r²SCAN+U run on NiO6U2 (space group No. 150) finished: Ni-projected spin moment magnitude from a calculation with spin-orbit coupling = 1.69 Bohr magnetons, U-projected spin moment magnitude from a calculation with spin-orbit coupling = 0.87 Bohr magnetons, total spin mag. moment incl. SO coupling = 0.67 μB per formula unit
r²SCAN+U run on CuIr2O6 (space group No. 150) finished: Cu-projected spin moment magnitude from a calculation with spin-orbit coupling = 0.79 Bohr magnetons, total spin mag. moment incl. SO coupling = 1.77 μB per formula unit
r²SCAN+rVV10 run on Cl6InNaTl (space group No. 163) finished: Tl-projected spin moment magnitude from a calculation with spin-orbit coupling = 0.29 Bohr magnetons
r²SCAN+rVV10 run on CoTe2Y5 (space group No. 62) finished: Co-projected spin moment magnitude from a calculation with spin-orbit coupling = 1.13 Bohr magnetons
r²SCAN+rVV10 run on Br6InU (space group No. 12) finished: U-projected spin moment magnitude from a calculation with spin-orbit coupling = 1.17 Bohr magnetons
DFT (r2SCAN) run on Li3Pa2PuSe6 (space group C2/m) finished: Pa-projected spin moment magnitude from a calculation with spin-orbit coupling = 1.09 Bohr magnetons, Pu-projected spin moment magnitude from a calculation with spin-orbit coupling = 4.91 Bohr magnetons
DFT (r2SCAN) run on AgF11PdSn2 (space group No. 12) finished: Pd-projected spin moment magnitude from a calculation with spin-orbit coupling = 1.44 Bohr magnetons
r²SCAN+U run on Cl6PuRa (space group No. 148) finished: Pu-projected spin moment magnitude from a calculation with spin-orbit coupling = 3.68 Bohr magnetons, total spin mag. moment incl. SO coupling = 3.84 μB per formula unit
r²SCAN+U run on Fr3FeF6 (space group Fm-3m) finished: Fe-projected spin moment magnitude from a calculation with spin-orbit coupling = 4.09 Bohr magnetons
DFT (r2SCAN) run on Hf2Co2Al (space group Cmmm) finished: Co-projected spin moment magnitude from a calculation with spin-orbit coupling = 0.82 Bohr magnetons
r²SCAN+rVV10 run on Br5Cs2IRe (space group No. 107) finished: Re-projected spin moment magnitude from a calculation with spin-orbit coupling = 1.93 Bohr magnetons
DFT (r2SCAN) run on IrNi6Pd (space group No. 123) finished: Ni-projected spin moment magnitude from a calculation with spin-orbit coupling = 0.92 Bohr magnetons, Ir-projected spin moment magnitude from a calculation with spin-orbit coupling = 0.86 Bohr magnetons, Pd-projected spin moment magnitude from a calculation with spin-orbit coupling = 0.24 Bohr magnetons, total spin mag. moment incl. SO coupling = 6.22 μB per formula unit